With r2SCAN meta-GGA, we obtain for cubic CdPd2Sc (space group Fm-3m) an interband contribution to ε_2 at 3 eV of 11 and an interband contribution to ε_2 at 5 eV of 8.6.
Calculations on orthorhombic In4PdBa (space group Pmma) with r2SCAN meta-GGA yield an interband contribution to ε_2 at 3 eV of 10 and an interband contribution to ε_2 at 5 eV of 4.7.
Calculations on tetragonal PtFe2Mo (space group I-4m2) with r2SCAN meta-GGA yield an interband contribution to ε_2 at 3 eV of 31 and an interband contribution to ε_2 at 5 eV of 7.3.
With r2SCAN meta-GGA, we obtain for orthorhombic Mo8WTa3 (space group Immm) an interband contribution to ε_2 at 0.5 eV of 48, an interband contribution to ε_2 at 0.75 eV of 37, an interband contribution to ε_2 at 1 eV of 40, an interband contribution to ε_2 at 1.25 eV of 38, an interband contribution to ε_2 at 1.5 eV of 32 and an interband contribution to ε_2 at 2 eV of 25.
With r2SCAN meta-GGA, we obtain for tetragonal AlAuAgPd (space group P4mm) an interband contribution to ε_2 at 3 eV of 5.9 and an interband contribution to ε_2 at 5 eV of 4.3.
Calculations on monoclinic SnIn4 (space group C2/m) with r2SCAN meta-GGA yield an interband contribution to ε_2 at 0.5 eV of 176, an interband contribution to ε_2 at 0.75 eV of 79, an interband contribution to ε_2 at 1 eV of 54, an interband contribution to ε_2 at 1.25 eV of 35, an interband contribution to ε_2 at 1.5 eV of 36 and an interband contribution to ε_2 at 2 eV of 17.
Calculations on Cu4Ag3 (space group C2/m) with r2SCAN meta-GGA yield an interband contribution to ε_2 at 0.5 eV of 33, an interband contribution to ε_2 at 0.75 eV of 13, an interband contribution to ε_2 at 1 eV of 8.1, an interband contribution to ε_2 at 1.25 eV of 3.9, an interband contribution to ε_2 at 1.5 eV of 2.1 and an interband contribution to ε_2 at 2 eV of 4.6.
Calculations on tetragonal GaCo9V2 (space group P4/mmm) with r2SCAN meta-GGA yield an interband contribution to ε_2 at 0.5 eV of 64, an interband contribution to ε_2 at 0.75 eV of 62, an interband contribution to ε_2 at 1 eV of 55, an interband contribution to ε_2 at 1.25 eV of 56, an interband contribution to ε_2 at 1.5 eV of 52 and an interband contribution to ε_2 at 2 eV of 39.
Calculations on monoclinic RhTa5 (space group C2/m) with r2SCAN meta-GGA yield an interband contribution to ε_2 at 3 eV of 16 and an interband contribution to ε_2 at 5 eV of 13.
With r2SCAN meta-GGA, we obtain for orthorhombic Ga2Pd2Ba3 (space group Immm) an interband contribution to ε_2 at 0.5 eV of 45, an interband contribution to ε_2 at 0.75 eV of 30, an interband contribution to ε_2 at 1 eV of 19, an interband contribution to ε_2 at 1.25 eV of 19, an interband contribution to ε_2 at 1.5 eV of 21 and an interband contribution to ε_2 at 2 eV of 15.
Calculations on orthorhombic AlPt5Pd2 (space group Pbam) with r2SCAN meta-GGA yield an interband contribution to ε_2 at 0.5 eV of 153, an interband contribution to ε_2 at 0.75 eV of 92, an interband contribution to ε_2 at 1 eV of 76, an interband contribution to ε_2 at 1.25 eV of 52, an interband contribution to ε_2 at 1.5 eV of 36 and an interband contribution to ε_2 at 2 eV of 24.
With r2SCAN meta-GGA, we obtain for tetragonal CrV4Ti (space group P4/mmm) an interband contribution to ε_2 at 0.5 eV of 64, an interband contribution to ε_2 at 0.75 eV of 44, an interband contribution to ε_2 at 1 eV of 43, an interband contribution to ε_2 at 1.25 eV of 35, an interband contribution to ε_2 at 1.5 eV of 28 and an interband contribution to ε_2 at 2 eV of 22.
Calculations on cubic SnCuPtPd (space group F-43m) with r2SCAN meta-GGA yield an interband contribution to ε_2 at 3 eV of 4.7 and an interband contribution to ε_2 at 5 eV of 6.0.
With r2SCAN meta-GGA, we obtain for tetragonal CuLaSi (space group I41md) an interband contribution to ε_2 at 0.5 eV of 27, an interband contribution to ε_2 at 0.75 eV of 36, an interband contribution to ε_2 at 1 eV of 39, an interband contribution to ε_2 at 1.25 eV of 30, an interband contribution to ε_2 at 1.5 eV of 17 and an interband contribution to ε_2 at 2 eV of 14.
Calculations on hexagonal PbCuY (space group P63mc) with r2SCAN meta-GGA yield an interband contribution to ε_2 at 3 eV of 13 and an interband contribution to ε_2 at 5 eV of 8.8.
Calculations on ZrPd3 (space group Pm-3m) with r2SCAN meta-GGA yield an interband contribution to ε_2 at 0.5 eV of 7.0, an interband contribution to ε_2 at 0.75 eV of 8.8, an interband contribution to ε_2 at 1 eV of 14, an interband contribution to ε_2 at 1.25 eV of 16, an interband contribution to ε_2 at 1.5 eV of 21 and an interband contribution to ε_2 at 2 eV of 39.